Calculated properties

| Formula | Symmetry | Method | Fraction of electron scattering due to polar phonons in the pure crystal at 600 K [%] | Thermoelectric power factor (PF) anisotropy ratio, best/worst axis, with electron doping optimised for the best axis (AMSET, T = 600 K) | AMSET power factor at 600 K and optimal electron doping along the most favourable axis [μW/(cm K²)] | Electron conductivity σ_n at 600 K (10¹⁹ electrons/cm³, AMSET) [S/cm] | Electron mobility at n = 10¹⁹ cm⁻³ and 600 K (AMSET) [cm²/Vs] |
|---|---|---|---|---|---|---|---|
| orthorhombic BaS3Te | Pnma, #62 | AMSET without the carriers' screening of phonons (r²SCAN's bands fitted to HSE06's, with spin-orbit coupling) | 97 | 8.1 | 5.4 | 3 | 2 |
| trigonal HfSe2 | P-3m1, #164 | AMSET without the carriers' screening of phonons (r²SCAN's bands fitted to HSE06's, with spin-orbit coupling) | 96 | 47.6 | 42.3 | 23 | 14 |